Simulation summary

According to r²SCAN+rVV10, glassy (SiO₂)₀.₉₅(ZrO₂)₀.₀₅ (remark: a learned potential made the glass; this method failed its lab check; its conductivities tend to be low) has a harmonic (Allen-Feldman) thermal conductivity at 100 K of 0.443 W m⁻¹ K⁻¹, a harmonic (Allen-Feldman) thermal conductivity at 150 K of 0.614 W m⁻¹ K⁻¹, a harmonic (Allen-Feldman) thermal conductivity at 200 K of 0.732 W m⁻¹ K⁻¹, a harmonic (Allen-Feldman) thermal conductivity at 250 K of 0.818 W m⁻¹ K⁻¹, a harmonic (Allen-Feldman) thermal conductivity at 400 K of 0.974 W m⁻¹ K⁻¹ and a harmonic (Allen-Feldman) thermal conductivity at 500 K of 1.03 W m⁻¹ K⁻¹.

At the r²SCAN+rVV10 level, glassy Sn₁₄Ge₂₃Te₃₂Se₃₁ (remark: a learned potential made the glass; this method failed its lab check; its conductivities tend to be low) shows a harmonic (Allen-Feldman) thermal conductivity at 100 K of 0.140 W m⁻¹ K⁻¹, a harmonic (Allen-Feldman) thermal conductivity at 150 K of 0.146 W m⁻¹ K⁻¹, a harmonic (Allen-Feldman) thermal conductivity at 200 K of 0.149 W m⁻¹ K⁻¹, a harmonic (Allen-Feldman) thermal conductivity at 250 K of 0.150 W m⁻¹ K⁻¹, a harmonic (Allen-Feldman) thermal conductivity at 400 K of 0.151 W m⁻¹ K⁻¹ and a harmonic (Allen-Feldman) thermal conductivity at 500 K of 0.151 W m⁻¹ K⁻¹.

At the r²SCAN+rVV10 level, glassy (In₂O₃)₀.₃₂₅(SnO₂)₀.₄₉(SiO₂)₀.₁₈₅ (remark: a learned potential made the glass; this method failed its lab check; its conductivities tend to be low) shows a harmonic (Allen-Feldman) thermal conductivity at 100 K of 0.399 W m⁻¹ K⁻¹, a harmonic (Allen-Feldman) thermal conductivity at 150 K of 0.523 W m⁻¹ K⁻¹, a harmonic (Allen-Feldman) thermal conductivity at 200 K of 0.608 W m⁻¹ K⁻¹, a harmonic (Allen-Feldman) thermal conductivity at 250 K of 0.667 W m⁻¹ K⁻¹, a harmonic (Allen-Feldman) thermal conductivity at 400 K of 0.759 W m⁻¹ K⁻¹ and a harmonic (Allen-Feldman) thermal conductivity at 500 K of 0.787 W m⁻¹ K⁻¹.

At the r²SCAN+rVV10 level, glassy Ge₁₈As₃₂S₅₀ (remark: a learned potential made the glass; this method failed its lab check; its conductivities tend to be low) shows a harmonic (Allen-Feldman) thermal conductivity at 100 K of 0.152 W m⁻¹ K⁻¹, a harmonic (Allen-Feldman) thermal conductivity at 150 K of 0.168 W m⁻¹ K⁻¹, a harmonic (Allen-Feldman) thermal conductivity at 200 K of 0.175 W m⁻¹ K⁻¹, a harmonic (Allen-Feldman) thermal conductivity at 250 K of 0.180 W m⁻¹ K⁻¹, a harmonic (Allen-Feldman) thermal conductivity at 400 K of 0.185 W m⁻¹ K⁻¹ and a harmonic (Allen-Feldman) thermal conductivity at 500 K of 0.187 W m⁻¹ K⁻¹.

According to r²SCAN+rVV10, amorphous Al46La38Hf16 oxide (remark: a learned potential made the glass; this method failed its lab check; its conductivities tend to be low) has a harmonic (Allen-Feldman) thermal conductivity at 600 K of 0.895 W m⁻¹ K⁻¹.

At the r²SCAN+rVV10 level, glassy Hf₀.₇₄La₀.₂₆O₀.₉₁₆N₀.₆₃₆ (remark: a learned potential made the glass; this method failed its lab check; its conductivities tend to be low) shows a harmonic (Allen-Feldman) thermal conductivity at 600 K of 0.869 W m⁻¹ K⁻¹.

At the r²SCAN+rVV10 level, glassy Ge₂₉As₃₀Se₄₁ (remark: a learned potential made the glass; this method failed its lab check; its conductivities tend to be low) shows a harmonic (Allen-Feldman) thermal conductivity at 100 K of 0.152 W m⁻¹ K⁻¹, a harmonic (Allen-Feldman) thermal conductivity at 150 K of 0.163 W m⁻¹ K⁻¹, a harmonic (Allen-Feldman) thermal conductivity at 200 K of 0.168 W m⁻¹ K⁻¹, a harmonic (Allen-Feldman) thermal conductivity at 250 K of 0.170 W m⁻¹ K⁻¹, a harmonic (Allen-Feldman) thermal conductivity at 400 K of 0.173 W m⁻¹ K⁻¹ and a harmonic (Allen-Feldman) thermal conductivity at 500 K of 0.173 W m⁻¹ K⁻¹.

According to r²SCAN+rVV10, amorphous As42S58 (remark: a learned potential made the glass; this method failed its lab check; its conductivities tend to be low) has a harmonic (Allen-Feldman) thermal conductivity at 100 K of 0.146 W m⁻¹ K⁻¹, a harmonic (Allen-Feldman) thermal conductivity at 150 K of 0.164 W m⁻¹ K⁻¹, a harmonic (Allen-Feldman) thermal conductivity at 200 K of 0.173 W m⁻¹ K⁻¹, a harmonic (Allen-Feldman) thermal conductivity at 250 K of 0.178 W m⁻¹ K⁻¹, a harmonic (Allen-Feldman) thermal conductivity at 400 K of 0.185 W m⁻¹ K⁻¹ and a harmonic (Allen-Feldman) thermal conductivity at 500 K of 0.187 W m⁻¹ K⁻¹.

At the r²SCAN+rVV10 level, glassy Ag₁₀Se₉₀ (at.%) (remark: a learned potential made the glass; this method failed its lab check; its conductivities tend to be low) shows a harmonic (Allen-Feldman) thermal conductivity at 100 K of 0.138 W m⁻¹ K⁻¹, a harmonic (Allen-Feldman) thermal conductivity at 150 K of 0.144 W m⁻¹ K⁻¹, a harmonic (Allen-Feldman) thermal conductivity at 200 K of 0.147 W m⁻¹ K⁻¹, a harmonic (Allen-Feldman) thermal conductivity at 250 K of 0.148 W m⁻¹ K⁻¹, a harmonic (Allen-Feldman) thermal conductivity at 400 K of 0.149 W m⁻¹ K⁻¹ and a harmonic (Allen-Feldman) thermal conductivity at 500 K of 0.149 W m⁻¹ K⁻¹.

At the r²SCAN+rVV10 level, amorphous In8Se56S36 (remark: a learned potential made the glass; this method failed its lab check; its conductivities tend to be low) shows a harmonic (Allen-Feldman) thermal conductivity at 100 K of 0.121 W m⁻¹ K⁻¹, a harmonic (Allen-Feldman) thermal conductivity at 150 K of 0.126 W m⁻¹ K⁻¹, a harmonic (Allen-Feldman) thermal conductivity at 200 K of 0.128 W m⁻¹ K⁻¹, a harmonic (Allen-Feldman) thermal conductivity at 250 K of 0.129 W m⁻¹ K⁻¹, a harmonic (Allen-Feldman) thermal conductivity at 400 K of 0.130 W m⁻¹ K⁻¹ and a harmonic (Allen-Feldman) thermal conductivity at 500 K of 0.130 W m⁻¹ K⁻¹.

According to r²SCAN+rVV10, glassy C₄₈B₄₂H₁₀ (1.727 g/cc) (remark: a learned potential made the glass; this method failed its lab check; its conductivities tend to be low) has a harmonic (Allen-Feldman) thermal conductivity at 100 K of 0.383 W m⁻¹ K⁻¹, a harmonic (Allen-Feldman) thermal conductivity at 150 K of 0.654 W m⁻¹ K⁻¹, a harmonic (Allen-Feldman) thermal conductivity at 200 K of 0.905 W m⁻¹ K⁻¹, a harmonic (Allen-Feldman) thermal conductivity at 250 K of 1.12 W m⁻¹ K⁻¹, a harmonic (Allen-Feldman) thermal conductivity at 400 K of 1.53 W m⁻¹ K⁻¹ and a harmonic (Allen-Feldman) thermal conductivity at 500 K of 1.68 W m⁻¹ K⁻¹.

According to r²SCAN+rVV10, amorphous Ga17Sb15Te62Se6 (remark: a learned potential made the glass; this method failed its lab check; its conductivities tend to be low) has a harmonic (Allen-Feldman) thermal conductivity at 100 K of 0.134 W m⁻¹ K⁻¹, a harmonic (Allen-Feldman) thermal conductivity at 150 K of 0.139 W m⁻¹ K⁻¹, a harmonic (Allen-Feldman) thermal conductivity at 200 K of 0.141 W m⁻¹ K⁻¹, a harmonic (Allen-Feldman) thermal conductivity at 250 K of 0.142 W m⁻¹ K⁻¹, a harmonic (Allen-Feldman) thermal conductivity at 400 K of 0.143 W m⁻¹ K⁻¹ and a harmonic (Allen-Feldman) thermal conductivity at 500 K of 0.143 W m⁻¹ K⁻¹.